formula & symmetry & functional & result \\
\hline
SrErAl$_3$SiO$_3$N$_4$ & No. 186 & r2SCANh & unit-cell volume 315.9 Å³; number of atoms in the cell 26 \\
3C-AlN & - & DFT (PBE) & volume of the unit cell (Z = 4) 85.25 Å³ \\
Ca$_3$Al$_2$O$_6$ & No. 4 & r2SCAN meta-GGA & conventional cell volume 301.0 Å³; number of atoms in the cell 22 \\
NiPbS2 & P-3m1 & DFT (PBEsol) & unit cell volume 72.70 Å³; number of atoms in the cell 4 \\
Mg2CaHgS4 & R3m & DFT (PBE) & volume of the unit cell (hexagonal axes) 485.8 Å³; number of atoms in the cell 24 \\
SrBaMgPAs & No. 36 & r2SCAN+D3(BJ) & unit cell volume 582.0 Å³; number of formula units Z 4 \\
W$_2$Mo & No. 139 & DFT (PBEsol) & conventional cell volume 93.44 Å³; number of atoms in the cell 6; volume per atom 15.57 Å³ \\
RbSr$_6$N$_{12}$ & No. 139 & r2SCAN+rVV10 & unit-cell volume 652.5 Å³; number of formula units Z 2 \\